Calculated properties

Formula  Space group  Case  Theory  Result
rhombohedral Bi2 O6 Pb1 Sn1  R3, rhombohedral  -  r2SCAN  direction-averaged hole mass mh (harmonic mean) 1.349 mₑ
monoclinic Au1 Ir1 S2  C2/c, monoclinic  -  r²SCAN shifted to the HSE06 gap  calculated absorption threshold measured from the band-gap energy 0.17 eV; lowest photon energy with direct absorption coefficient α_dir ≥ 10 μm⁻¹ 2.10 eV; direct optical absorption coefficient α at λ = 589 nm 10 per μm; ideal solar cell efficiency for a 0.5 μm thick absorber with direct absorption only 26.2 %
monoclinic Ca1 Sb6 Y5  C2/m, monoclinic  -  r²SCAN+rVV10  bare Drude plasma energy 2.74 eV; lowest plasmon energy 14.78 eV; solar absorptance at zero transmittance 62 %; luminous transmittance T_lum for a 10 nm thin film 46 %; hyperbolic spectral bandwidth Δ(ħω) 0.00 eV; average imaginary part of the interband relative permittivity (800–2500 nm) 13
tetragonal Pd8 S1 Te1  P-4, tetragonal  (001) in-plane biaxial strain of -0.8%  r²SCAN+SOC  density of states within about 0.2 eV of the Fermi energy 0.456 states/eV per atom; strain energy Es 0.809 meV/atom; direction-averaged in-plane stress σip (positive for tension) -0.975 GPa
NiAuAgIn2  P3m1  -  r2SCAN  a 4.461 angstrom; cell length c 5.523 angstrom; crystal density 10.35 g/cm^3; average nearest-neighbor distance ⟨dNN⟩ 2.684 angstrom; shortest Ni–neighbor distance in the first coordination shell 2.616 angstrom; d_max from Ni to its first coordination shell 3.093 angstrom
monoclinic Au2 B2 S3 Se1  C2, monoclinic  -  r²SCAN shifted to the HSE06 gap  589 nm refractive index along an indicatrix axis inclined at 57° to a 3.06; nb(589 nm) 3.24; n(589 nm) at 24° from c 3.44
cubic Co8 Mn3 Si5  Pm-3m, cubic  -  r2SCAN  imaginary part of the interband dielectric function at 0.5 eV 64; imaginary part of the interband dielectric function at 0.75 eV 19; imaginary part of the interband dielectric function at 1 eV 12; imaginary part of the interband dielectric function at 1.25 eV 9.9; imaginary part of the interband dielectric function at 1.5 eV 8.5; imaginary part of the interband dielectric function at 2 eV 14
tetragonal Co1 Pd1 Y2  P4/mmm, tetragonal  -  r2SCAN  average Bader volume of Y 15.7 Å3; average Bader volume of Co 23.6 Å3; average Bader volume of Pd 26.9 Å3